{"compound": "gallium(III) nitride (GaN)", "system": "migration of the As(N)–V(N) pair, singly positive", "method": "RPA+ on HSE06's orbitals", "remark": "The program warned of gap_may_close; this method missed its lab check", "three-dimensional diffusion barrier [eV]": 4.50}
{"compound": "niobium molybdenum telluride (Nb2MoTe6)", "space_group": "C2/m", "method": "r²SCAN+rVV10", "average Bader volume per Nb atom [Å³]": 14.9, "average Bader volume per Mo atom [Å³]": 16.9, "average Bader volume per Te atom [Å³]": 32.6}
{"compound": "Pd-Ni-Cu-In compound PdNiCuIn2", "space_group": "P3m1", "method": "r²SCAN+rVV10", "ΔEf [eV atom⁻¹]": -0.17}
{"compound": "europium rhodium boride (Eu2Rh5B4)", "space_group": "Fmmm", "system": "(010) surface, terminated by 2 B, with 4 Rh beneath", "method": "r2SCAN", "work function [eV]": 5.35}